Calculated properties

compound & symmetry & theory & result \\
\hline
Sr2Mg2Pt & C2/c & r²SCAN & mean Bader charge (Sr) 1.19 e; mean Bader charge (Mg) 0.47 e; mean Bader charge (Pt) -3.33 e \\
Y3Zn4Al2 & C2/m & r²SCAN & mean Bader charge (Y) 1.59 e; mean Bader charge (Zn) -1.15 e; mean Bader charge (Al) -0.09 e \\
Al$_4$Ti$_4$Zn & #139 & r²SCAN & mean Bader charge (Ti) 0.69 e; mean Bader charge (Zn) -1.04 e; mean Bader charge (Al) -0.41 e \\
ZrAuZnSn & Pmmm & r²SCAN & mean Bader charge (Zr) 1.44 e; mean Bader charge (Au) -1.14 e; mean Bader charge (Zn) -0.03 e; mean Bader charge (Sn) -0.26 e \\
Ba3Cu2As4 & C2/m & r²SCAN+rVV10 & mean Bader charge (Ba) 1.31 e; mean Bader charge (Cu) -0.05 e; mean Bader charge (As) -0.96 e \\
AuLi$_3$O$_3$ & #136 & r²SCAN & mean Bader charge (Li) 0.89 e; mean Bader charge (Au) 1.03 e; mean Bader charge (O) -1.23 e \\
Cs3NbPo4 & I-43m & r²SCAN+rVV10 & mean Bader charge (Cs) 0.75 e; mean Bader charge (Nb) 1.25 e; mean Bader charge (Po) -0.87 e \\
ordered CoSe$_{0.5}$S$_{0.5}$ & #3 & r²SCAN+rVV10 & mean Bader charge (Co) 0.59 e; mean Bader charge (Se) -0.47 e; mean Bader charge (S) -0.70 e \\
Na$_2$NpPbS$_4$ & #10 & r²SCAN & mean Bader charge (Na) 0.87 e; mean Bader charge (Pb) 1.05 e; mean Bader charge (Np) 2.04 e; mean Bader charge (S) -1.21 e \\
BiO$_6$PuRb$_2$ & #225 & r²SCAN+U & mean Bader charge (Rb) 0.85 e; mean Bader charge (Bi) 2.07 e; mean Bader charge (Pu) 2.73 e; mean Bader charge (O) -1.08 e \\
orthorhombic SiS2 & Ibam & r²SCAN+rVV10 & mean Bader charge (Si) 2.71 e; mean Bader charge (S) -1.36 e \\
NpSe$_3$SnTl & #11 & r²SCAN+rVV10 & mean Bader charge (Tl) 0.56 e; mean Bader charge (Np) 1.76 e; mean Bader charge (Sn) 0.73 e; mean Bader charge (Se) -1.02 e \\
GaRh$_2$Sc$_4$Zn & #166 & r²SCAN & mean Bader charge (Sc) 1.53 e; mean Bader charge (Rh) -2.00 e; mean Bader charge (Zn) -0.95 e; mean Bader charge (Ga) -1.17 e \\
ordered Hf$_{0.5}$Ti$_{0.5}$Pt & #38 & r²SCAN & mean Bader charge (Hf) 1.84 e; mean Bader charge (Ti) 1.59 e; mean Bader charge (Pt) -1.71 e \\
Sc3Pt2CuIn3 & P-62m & r²SCAN & mean Bader charge (Sc) 1.61 e; mean Bader charge (Pt) -1.86 e; mean Bader charge (Cu) -0.75 e; mean Bader charge (In) -0.12 e \\
HfIr$_4$Sc$_3$ & #139 & r²SCAN & mean Bader charge (Sc) 1.64 e; mean Bader charge (Hf) 1.80 e; mean Bader charge (Ir) -1.68 e \\